Calculated properties

We ran mBEEF on Ba2PtNiO6 in Fm-3m and found that its electronic DOS in a window of about ±0.2 eV centered on the Fermi energy is 0.435 states/eV per atom, its spin polarization around the Fermi energy is -96.94 % and its largest single-site spin moment (m_max) is 1.718 μ_B.

We ran r²SCAN on a (001)-oriented surface of monoclinic Fe3 N8 Sr8 in C2/m (N-terminated, with Sr beneath) and found that its electron work function is 2.53 eV.

We ran evGW0@r2SCAN on perovskite YScO3 ([001] axis strained uniaxially by -1%) and found that its optical absorption threshold at 10 per micron is 7.584 eV, its power reflection coefficient at 589 nm is 10.22 %, its refractive index n (λ = 589 nm) is 1.940, its 589 nm extinction coefficient is 0.000, its refractive index n (λ = 193 nm) is 2.288 and its 193 nm extinction coefficient is 0.000.

When Ho_Ba in hexagonal B1 Ba1 F1 O3 Zn1 in P-6 (in the growth limit that most favours this defect) is calculated with r2SCAN with HSE06 band edges, the formation energy at the VBM for charge state +1 is -1.76 eV, the formation energy at the VBM for charge state 0 is 3.52 eV and the formation energy at the VBM for charge state -1 is 7.25 eV.

When triclinic Br6 Ge1 Li2 Zn1 in P1 is calculated with r2SCAN+rVV10 shifted to the HSE06 gap, the principal index of refraction at λ = 589 nm with vibration direction 45° from c is 2.04, the 589 nm refractive index along an indicatrix axis inclined at 34° to b is 2.08 and the refractive index at 589 nm nearly parallel to a* is 2.10.

We ran r²SCAN on orthorhombic Ca2 La1 Pd1 in Pnma and found that its spin wave (SW) bandwidth W_SW is 72 meV and its A_ex is 0.44 pJ/m.

We ran r2SCAN+D3(BJ) on SrTl2O2 in R-3m and found that its minimum optical phonon frequency ω_min at the Γ point (imaginary modes negative) is 34.75 1/cm, its κ_l,avg (300 K) is 2.651 W/m-K, its phonon thermal conductivity κ_ph in the plane normal to c at 300 K is 3.588 W/m-K and its directionally averaged lattice thermal conductivity at 300 K without isotope scattering is 2.658 W/m-K.

When monoclinic Ba6 S2 Se1 Te3 in C2/m is calculated with r2SCAN+rVV10, the shortest Ba–S distance is 3.26 Å, the shortest Ba–Se distance is 3.31 Å and the shortest Ba–Te distance is 3.43 Å.

When ZnO(10-10) on a 6H SiC(0001)B substrate is calculated with r2SCAN+rVV10, the interfacial work of separation is 3.60 J m-2, the shortest nearest-neighbour distance across the interface is 1.66 Å and the interface dipole (ID) is -0.786 eV.

When orthorhombic Hg1 Se1 Sn3 Te3 in Amm2 is calculated with PET-MAD-S 1.6 (machine-learned potential), the minimum optical phonon frequency ω_min at the Γ point (imaginary modes negative) is 30.19 1/cm.

When triclinic C11H10Br2O2 in P-1 is calculated with r2SCAN+rVV10, the number of electrons in occupied 2p states per C atom is 2.7, the occupied C 2p band center relative to the valence band maximum is -4.51 eV, the number of electrons in occupied 1s states per H atom is 0.7, the occupied H 1s band center relative to the valence band maximum is -4.97 eV, the number of electrons in occupied 2p states per O atom is 4.5 and the occupied O 2p band center relative to the valence band maximum is -3.69 eV.

We ran r²SCAN on monoclinic Al1 Fe1 Ni3 in C2/m and found that its average volume of iron atoms by Bader partitioning is 11.9 Å^3, its average volume of nickel atoms by Bader partitioning is 12.9 Å^3 and its average volume of aluminum atoms by Bader partitioning is 5.7 Å^3.

We ran r2SCAN+U on monoclinic Cu1 F6 Na2 Zn1 in P2_1/c and found that its atomic volume is 11.5 Å^3/atom.

When rhombohedral Cr9 Cu3 Se16 in R3m is calculated with r²SCAN, the net spin moment is 0.90 Bohr magnetons per atom.

We ran r2SCAN+rVV10 and r2SCAN on hexagonal In2 P2 Sr1 in P6_3/mmc and found that its Fröhlich polaron constant α of conduction electrons is 0.230, its binding energy of the electron polaron is 8.5 meV, its e⁻ polaron eff. mass is 0.11 mₑ, its valence-band Fröhlich constant is 0.334, its binding energy E_pol of a hole polaron is 13 meV and its m_pol (holes) is 0.18 mₑ.

When rhombohedral Mg1 Sr3 Te8 Y3 in R-3m is calculated with r2SCAN+rVV10, the ratio of absorption cross-section to particle volume for a small sphere suspended in water at wavelengths of 400 to 700 nm is 2.4 μm²/μm³ and the ratio of absorption cross-section to particle volume for a small sphere suspended in water at wavelengths of 700 to 1350 nm is 1.8 μm²/μm³.